Calculated properties

A Ge-on-Si substitution (site 4 of 5) in rhombohedral Ni4RuSi10 (R-3m) (10% Ge doping) was studied in r²SCAN, where its density of states within about 0.4 eV of the Fermi level equals 0.252 states/eV per atom.

Within r2SCAN+SOC, a Ca-on-Ba substitution (site 2 of 2) in trigonal BiSc2Ba3O9 (P-3m1) (1 of 6 replaced) is found to have a density of states within about 0.4 eV of the Fermi level of 0.605 states/eV per atom.

monoclinic ZrSc4O (C2/c) (+4.5% uniaxial deformation along [100], cell otherwise fixed) was studied in vdW-DF2, where its density of states within about 0.4 eV of the Fermi level equals 1.268 states/eV per atom.

Within HSE06, an Au-on-Ti substitution in tetragonal Pd2Ti (I4/mmm) (20% Au doping) is found to have a density of states within about 0.4 eV of the Fermi level of 0.477 states/eV per atom.